r²SCAN run on LaAgTe [P4/nmm], +1.5% uniaxial strain along [100] finished: frequency of the lowest Γ-point optical mode (negative values denote imaginary frequencies) = 32.49 cm-1
r2SCAN with HSE06 band edges run on orthorhombic lanthanum rhodate, Rh_La finished: E_ZPL (hole capture, initial charge -1) = 1.57 eV
r²SCAN run on Co3PtV2 [Cmmm] finished: density of states at the Fermi level = 0.68 per eV per atom
DD-RSH-CAM run on wurtz-stannite CCdTS, N_S, Wyck. 4b, frac. coords. 0.26 0.15 0.36 finished: acceptor ionization energy (-1/0) = 1.22 eV, transition level ε(-1/0) measured down from the CBM = 0.35 eV
r2SCAN+SOC run on S4SnSr2 [Ama2] finished: calculated bandgap energy = 3.0 eV
r²SCAN run on BaIn2PdSn [I4mm] finished: free-carrier plasma energy without interband screening = 5.07 eV, smallest principal Drude plasma energy ħω_p = 4.64 eV, lowest bulk plasmon energy = 11.24 eV, plasmonic figure of merit −ε′/ε″ at 633 nm = 0.11, solar absorptivity of the opaque material = 41 %, visible light transmittance of a 10 nm film = 25 %
r²SCAN run on Nb5Ti [Cmmm] finished: shear modulus of elasticity = 32 GPa, elastic modulus (E) = 90 GPa
r²SCAN run on CmSb5O12 [R-3m], 121Sb Mössbauer spectrum finished: ⟨δ⟩ relative to InSb = 3.40 mm/s